{"formula": "Al2Ag2Te3Se", "sg": "C2, #5", "xc": "DFT (r2SCAN)", "Frohlich binding (hole) [meV]": 13, "Frohlich binding (electron) [meV]": 8}
{"formula": "AlGa7P8", "sg": "F-43m, #216", "xc": "DFT (r2SCAN)", "Frohlich binding (hole) [meV]": 12, "Frohlich binding (electron) [meV]": 10}